First-principles data

lithium copper chloride Li3CuCl6 (R3) | PBEsol+DMFT | electronic heat capacity coefficient γ 62.48 mJ/(mol K²)
intermetallic FeRh5Pd2 (I4/mmm) | r2SCAN | energy above hull 61 meV/atom | cohesive energy 5.03 eV/atom | states at Fermi level 1.01 per eV per atom | unenhanced Sommerfeld coefficient 18.96 mJ/(mol K²) | density 11.68 g/cm³